Simulation summary

1. ScLaSi (I4/mmm), (101)-oriented surface, terminated by half a plane of Sc, with La beneath: DFT-r2SCAN specific surface energy 1.3 J/m2
2. Y8C2BiP3 (Amm2): DFT-HSE06 N(E) within ~0.4 eV of EF 0.588 states/eV per atom
3. Al5Zn6Ag (C2/m): DFT-r2SCAN R at λ = 450 nm 80 %, R at λ = 550 nm 78 %, R at λ = 633 nm 81 %, R at λ = 650 nm 83 %
4. Mo5W7 (C2/m): DFT-r2SCAN ρ × λ (worst axis) 9.29 ×10⁻¹⁶ Ω m²